Computed values

According to rigid-ion Morse (force field), SnSiO4 [Cmmm] has a conventional cell volume (12 atoms) of 121.0 Å³. At the MS0 level, GaPTe3Se [P1, triclinic] shows a conventional cell volume of 194.7 Å³ and a number of atoms in the cell of 6. According to r²SCAN, half-Heusler GdNiSb has a unit-cell volume (12 atoms) of 259.0 Å³ and a volume per atom of 21.58 Å³. At the r2SCAN+rVV10 level, RbTl2GeS3 [C2/m, monoclinic] shows a unit cell volume of 803.9 Å³ and a number of formula units Z of 4. According to r²SCAN, CaSi2Sb [P2/c] has a cell volume (80 atoms) of 2026 Å³. At the optB88-vdW level, BaSrZr2O6 [P4/mmm, tetragonal] shows a cell volume (10 atoms) of 147.9 Å³ and a volume per atom of 14.79 Å³. According to PET-OMat-S (machine-learned potential), Sc3RuRh2Ga3 [P-62m] has a volume of the unit cell of 151.1 Å³ and a number of atoms in the cell of 9. According to GFN1-xTB (tight binding), zinc-blende AlP [F-43m, cubic] has a unit cell volume (Z = 4) of 172.0 Å³ and a volume per atom of 21.50 Å³. According to PBE+U, SmGdLu2S6 [P21/m, monoclinic] has a conventional cell volume (Z = 2) of 460.2 Å³ and a volume per atom of 23.01 Å³. According to GGA-PBE, CaHoCo2Si4 [Immm, orthorhombic] has a cell volume (Z = 4) of 517.1 Å³. At the PET-OMat-S (machine-learned potential) level, GeSc2Te4 [I-4m2, tetragonal] shows a cell volume V (14 atoms) of 412.8 Å³ and a volume per atom of 29.48 Å³. According to r²SCAN, AuCu2In [P4/mmm, tetragonal] has a unit cell volume (4 atoms) of 61.55 Å³ and a volume per atom of 15.39 Å³.